* Sc<sub>2</sub>Hf<sub>3</sub>C<sub>4</sub>N (space group R3m): MACE-MPA-0 (machine-learned potential) unit-cell volume (hexagonal axes, 30 atoms) 376.8 Å³, volume per atom 12.56 Å³
* cesium nickel selenide (Cs<sub>2</sub>NiSe<sub>4</sub>) (space group C2/m): r2SCAN+rVV10 unit-cell volume 447.0 Å³, number of atoms in the cell 14, volume per atom 31.93 Å³
* Sc<sub>3</sub>SbSe<sub>2</sub> (space group C2/c): r2SCAN+rVV10 unit-cell volume (24 atoms) 523.2 Å³
* calcium zinc nitride (CaZn<sub>2</sub>N<sub>2</sub>) (space group P-3m1): OFR2 unit-cell volume 60.55 Å³, number of atoms in the cell 5
* Nd2CoGe2 (space group C2/m): DFT-r2SCAN unit-cell volume 438.2 Å³, number of atoms in the cell 20
* barium lead zirconium oxide (BaPbZr<sub>2</sub>O<sub>6</sub>) (space group P4/mmm): r2SCAN+rVV10 unit-cell volume 145.1 Å³, number of formula units Z 1, volume per atom 14.51 Å³
* Ni2Au2In (space group Imma): DFT-r2SCAN unit-cell volume 313.8 Å³, number of formula units Z 4
* niobium sulfide (Nb<sub>3</sub>S<sub>2</sub>) (space group I4/mmm): r2SCAN+D3(BJ) unit-cell volume (Z = 2) 169.0 Å³
* intermetallic Ti<sub>4</sub>NiAl<sub>5</sub> (space group P4/mmm): vdW-DF-C09 unit-cell volume (10 atoms) 151.6 Å³
* SnGeO<sub>4</sub> (space group Cmmm): RPBE unit-cell volume 136.3 Å³, number of formula units Z 2, volume per atom 11.35 Å³
* intermetallic ZrCdMg<sub>2</sub> (space group P4/mmm): vdW-DF unit-cell volume (Z = 1) 88.91 Å³
* potassium yttrium hydride (K<sub>3</sub>YH<sub>6</sub>) (space group P2<sub>1</sub>/c): DFT-r2SCAN unit-cell volume 399.6 Å³, number of formula units Z 2, volume per atom 19.98 Å³